Calculated properties

Task: estimate the r2SCAN result for YScW$_2$C$_3$ [Cm, no. 8].
Answer: shear modulus 119 GPa, Young's modulus 293 GPa, Poisson ratio 0.23, density 9.14 g/cm³, hydrostatic bulk modulus 174 GPa and universal anisotropy index 0.41